compound & symmetry & system & theory & result \\
\hline
ilmenite CdSnO3 & R-3 & Ru substituting for Sn, 1 in 8 & r²SCAN & net spin moment of the cell 2.074 μB; largest spin moment on one atom 1.588 μB \\
Zr3AgZn2 & P4/mmm, no. 123 & -1.6% biaxial strain in the (001) plane & PET-MAD-S 1.6 (machine-learned potential) & energy relative to the unstrained cell 1.194 meV/atom; mean in-plane stress, positive in tension -0.631 GPa \\
C10H10Br4I2N2O2U & P-1, no. 2 & - & r2SCAN+rVV10 & field gradient Vzz (O) 0.177 ×10²¹ V/m²; field gradient's asymmetry (O) 0.57; quadrupole coupling size (O) 0.109 MHz; highest NQR line (O) 0.031 MHz; field gradient Vzz (I) 119 ×10²¹ V/m²; field gradient's asymmetry (I) 0.20 \\
MgIn2O4 & Imma & - & r2SCAN+rVV10 & static dielectric constant 10 \\
Ca3AsN & Pnma & electrons & r2SCAN+SOC & highest power factor over relaxation time (300 K) 5.8 ×10¹⁰ W/(m K² s); highest power factor over relaxation time (600 K) 16 ×10¹⁰ W/(m K² s); highest power factor over relaxation time (900 K) 29 ×10¹⁰ W/(m K² s) \\
Sc2CrMn3 & P6_3/mmc, no. 194 & - & r²SCAN & electrons per atom (filled shells, Sc 3d) 1.9; band centre from the Fermi level (filled shells, Sc 3d) -1.46 eV; electrons per atom (filled shells, Cr 3d) 5.0; band centre from the Fermi level (filled shells, Cr 3d) -2.24 eV; electrons per atom (filled shells, Mn 3d) 5.6; band centre from the Fermi level (filled shells, Mn 3d) -2.91 eV \\
Fe6Al2B & P-62m, no. 189 & - & r²SCAN & site moments (Al) -0.11 μB; site moments (B) -0.21 μB \\
ScRhCuSi2 & F222 & - & HSEsol+SOC & calculated band gap 0.0 eV \\